DFT results

## PbRu4Si3 [R3]
r2SCAN+rVV10 results
conventional cell volume (hexagonal axes, Z = 3): 348.9 Å³

## In2PSb [R3m]
PET-OMAD-S (machine-learned potential) results
unit cell volume (hexagonal axes): 357.3 Å³
number of formula units Z: 3

## cubic zirconium tungstate [P2_13]
BLYP results
unit cell volume (Z = 4): 820.2 Å³

## SnSi3O8 [C2]
rigid-ion Morse (force field) results
cell volume: 354.6 Å³
number of formula units Z: 2

## SnCd2GeO6 [R3]
HSE results
unit cell volume (hexagonal axes): 363.9 Å³
number of formula units Z: 3
volume per atom: 12.13 Å³

## H3F6N [R-3]
r2SCAN+D4 results
unit cell volume (hexagonal axes, Z = 6): 703.8 Å³
volume per atom: 11.73 Å³

## ZnMg5STe5 [P3m1]
PET-OMat-S+D3(BJ) (machine-learned potential) results
unit cell volume (12 atoms): 362.9 Å³

## GeSSe [P-3m1]
r2SCAN+rVV10 results
volume of the unit cell: 128.3 Å³
number of formula units Z: 2

## Ni2CuTa4 [Cmmm]
PET-OMat-S (machine-learned potential) results
unit cell volume (14 atoms): 209.3 Å³

## MoO3 (molybdenum(VI) oxide) [Pcca]
r²SCAN results
conventional cell volume: 455.4 Å³
number of formula units Z: 8

## Co3CrSc2 [R-3m]
AM05 results
unit cell volume (hexagonal axes, 18 atoms): 235.5 Å³

## CuAuPd [I4mm]
SevenNet-l3i5 (machine-learned potential) results
unit cell volume (6 atoms): 90.23 Å³
volume per atom: 15.04 Å³

## Cd3HgS4 [Amm2]
Stillinger-Weber (force field) results
unit cell volume: 436.7 Å³
number of formula units Z: 2

## GaNiAuTi [F-43m]
AM05 results
volume of the conventional unit cell (Z = 4): 228.7 Å³

## TaP2 (tantalum diphosphide) [C2/m]
DFT-LDA results
cell volume (Z = 4): 183.9 Å³

## Pb2Zn5S6Se [R3m]
GGA-PBE results
conventional cell volume (hexagonal axes, 42 atoms): 1015 Å³
volume per atom: 24.16 Å³

## Cu2SrO3 [Cmmm]
r²SCAN results
cell volume V: 158.3 Å³
number of atoms in the cell: 12
volume per atom: 13.19 Å³

## YNdO3 [Cmc2_1]
r²SCAN results
cell volume V (20 atoms): 296.6 Å³

## Rb2FrI3 [P-3m1]
r2SCAN+rVV10 results
cell volume (6 atoms): 312.8 Å³

## ZrTl2F6 [P4_2/mnm]
r²SCAN results
volume of the conventional unit cell: 385.7 Å³
number of atoms in the cell: 18

## ahrensite (iron orthosilicate)
r2SCAN+U results
conventional cell volume (Z = 8): 561.7 Å³

## SnSiC2 [P3m1]
GGA-PBEsol results
unit-cell volume: 166.5 Å³
number of formula units Z: 3

## TlKRb2I4 [P2/m]
r²SCAN results
unit cell volume: 379.1 Å³
number of atoms in the cell: 8

## Al4CoLa [Pmma]
CHGNet 0.3.0 (machine-learned potential) results
unit cell volume: 220.4 Å³
number of formula units Z: 2

## MoTi2HfC2N2 [C2]
r²SCAN results
cell volume: 168.2 Å³
number of atoms in the cell: 16

## GaCa6Sb2 [P-62m]
r2SCAN+rVV10 results
unit cell volume (Z = 1): 274.3 Å³

## cubic perovskite BTO
GGA-PBE results
unit cell volume: 65.31 Å³
number of atoms in the cell: 5

## In3Au [Immm]
GGA-PBEsol results
cell volume V: 192.3 Å³
number of atoms in the cell: 8

## AlInNi2O5 [P2_1]
r2SCAN+U results
volume of the unit cell (Z = 8): 765.4 Å³

## Bi2Ru2O7 (bismuth ruthenate) [Fd-3m]
GGA-PBEsol results
cell volume (88 atoms): 1076 Å³

## AgNa2PS4 [Pmn2_1]
r²SCAN results
unit-cell volume (Z = 2): 355.0 Å³

## Tc3Si2Te6 [P-31c]
PET-OMat-S (machine-learned potential) results
unit cell volume (Z = 2): 526.8 Å³
volume per atom: 23.94 Å³